Calculated properties

crystal, space group, case, theory, longest H bond length in the first coordination shell [angstrom]
C2H12B2N2, P21/c, at 2 GPa, HSE06+D3, 1.222